DFT results

Within MACE-MPA-0 (machine-learned potential), cubic Ag3AsO4 [P-43n] is found to have a volume of the unit cell of 244.8 Å³ and a number of formula units Z of 2.
Within mBEEF, InAl3As4 [Amm2] is found to have a volume of the unit cell of 386.1 Å³, a number of formula units Z of 2 and a volume per atom of 24.13 Å³.
Within rev-vdW-DF2, rhombohedral CdZnSe2 [R3m] is found to have a volume of the unit cell (hexagonal axes) of 318.3 Å³ and a number of formula units Z of 3.
cubic Ti [Fm-3m] was studied in PBEsol, where its volume of the unit cell (4 atoms) equals 66.68 Å³ and its volume per atom equals 16.67 Å³.